According to r2SCAN meta-GGA, orthorhombic Rb₂PtS₂ (Immm) has a volume of the unit cell (10 atoms) of 264.2 Å³ and a volume per atom of 26.42 Å³. According to AM05, In3As2Sb (I-4m2) has a unit cell volume (Z = 2) of 366.4 Å³. At the r2SCAN meta-GGA level, monoclinic Bi₅Zr₂O₁₂ (C2/m) shows a cell volume of 584.4 Å³ and a number of formula units Z of 2. At the vdW-DF-cx level, Zn₂SiO₄-II shows a unit-cell volume (Z = 4) of 317.5 Å³. According to r2SCAN+rVV10, orthorhombic Ba₃Zr₂O₅(O₂)₂ (Immm) has a unit cell volume (Z = 2) of 407.4 Å³. According to DFT-LDA, trigonal CsKPF₆ (P3m1) (remark: doubtful: it relaxed to a cell whose proportions differ from the given one's by over 8%) has a cell volume V (9 atoms) of 133.2 Å³. According to vdW-DF2, orthorhombic CsRbMgI₄ (Cmmm) has a conventional cell volume of 1316 Å³ and a number of formula units Z of 4. At the PET-MAD-S 1.6+D3(BJ) (machine-learned potential) level, Sb4SeTe5 (Cm) shows a cell volume V of 657.8 Å³ and a number of formula units Z of 2. At the DFT-LDA level, rhombohedral CaCd (R3̄m) shows a unit cell volume (hexagonal axes) of 152.1 Å³, a number of formula units Z of 3 and a volume per atom of 25.35 Å³. At the DFT (PBE) level, hexagonal FeSb (P6₃/mmc) (remark: not the ground state) shows a cell volume of 70.24 Å³ and a number of atoms in the cell of 4. At the r2SCAN+D4 level, monoclinic NbOBr₂ (P2) shows a cell volume (8 atoms) of 200.0 Å³. At the HSE06 hybrid DFT level, BaMgTl3 (I-4m2) shows a unit cell volume of 316.0 Å³, a number of atoms in the cell of 10 and a volume per atom of 31.60 Å³. According to DFT (PBEsol), NbPt5P (P4/mmm) has a conventional cell volume (7 atoms) of 107.2 Å³ and a volume per atom of 15.32 Å³. According to HSE06 hybrid DFT, Ti2MoCu (P4/mmm) has a conventional cell volume of 60.73 Å³, a number of atoms in the cell of 4 and a volume per atom of 15.18 Å³. At the GFN1-xTB (tight binding) level, NiAs-type AlAs (P63/mmc) (remark: doubtful: it relaxed to a cell whose proportions differ from the given one's by over 8%) shows a volume of the conventional unit cell (4 atoms) of 66.95 Å³. At the DFT-LDA level, monoclinic YSc₂InN₄ (C2/m) shows a unit cell volume (Z = 2) of 193.3 Å³.